* LiLaSb2 in P4/nmm: PET-MAD-S 1.6 (machine-learned potential) unit cell volume 214.2 Å³, number of formula units Z 2, volume per atom 26.78 Å³
* ZnHg3Te4 in Amm2: Stillinger-Weber (force field) unit cell volume 559.8 Å³, number of formula units Z 2
* MgHgS2 in P-4m2: DFT-r2SCAN unit cell volume 97.00 Å³, number of atoms in the cell 4
* Sc2GaAlO6 in R3: DFT-PBEsol unit cell volume (hexagonal axes) 305.1 Å³, number of formula units Z 3, volume per atom 10.17 Å³
* wurtzite GaP in P63mc: revPBE unit cell volume (Z = 2) 86.71 Å³
* CaLaCo4Ge4 in P4/mmm: HSE03 unit cell volume (10 atoms) 163.6 Å³
* KBaSb in Pnma: r2SCAN+rVV10 unit cell volume (12 atoms) 483.5 Å³, volume per atom 40.29 Å³
* LuMoO4(OH) in C2/c: DFT-r2SCAN unit cell volume (Z = 4) 535.0 Å³
* BaPbTiO4 in I4mm: DFT-r2SCAN unit cell volume (14 atoms) 210.2 Å³
* Ba5C2F2 in C2/m: DFT-r2SCAN unit cell volume 1302 Å³, number of atoms in the cell 36
* YBiCu2Te4 in P2/m: DFT-r2SCAN unit cell volume 231.8 Å³, number of formula units Z 1, volume per atom 28.98 Å³
* thiospinel CuHf2S4: r2SCAN+rVV10 unit cell volume 1087 Å³, number of atoms in the cell 56
* Hg3Cu in I4/mmm: DFT-HSE06 unit cell volume (Z = 2) 161.8 Å³
* InGa4Al2Sb7 in R3m: DFT-PBEsol unit cell volume (hexagonal axes, Z = 3) 1242 Å³
* Na3YBr6 in P21/c: r2SCAN+rVV10 unit cell volume 572.8 Å³, number of formula units Z 2
* 312 MAX phase Ti3GeC2: HSE06+D3 unit cell volume 139.2 Å³, number of atoms in the cell 12
* NbCd3 in Pm-3m: DFT-PBEsol unit cell volume (Z = 1) 75.76 Å³
* Ti3CN2 in C2/c: DFT-PBE unit cell volume (24 atoms) 235.2 Å³
* NiAl in Pmmn: EAM (force field) (remark: doubtful: it relaxed to a cell whose proportions differ from the given one's by over 8%) unit cell volume (Z = 2) 55.74 Å³
* K2CrCl5·H2O in Pnma: r2SCAN+U unit cell volume (Z = 4) 928.8 Å³
* BaAgCuAs2 in I-4m2: OFR2 unit cell volume (Z = 2) 213.6 Å³, volume per atom 21.36 Å³
* Li2H2OTe in Pm: DFT-PBEsol unit cell volume 78.24 Å³, number of atoms in the cell 6, volume per atom 13.04 Å³
* MgLa2WO6 in R-3: SevenNet-l3i5 (machine-learned potential) unit cell volume (hexagonal axes) 392.6 Å³, number of atoms in the cell 30
* Ag2Cd in R-3m: MACE-MPA-0 (machine-learned potential) unit cell volume (hexagonal axes) 172.2 Å³, number of atoms in the cell 9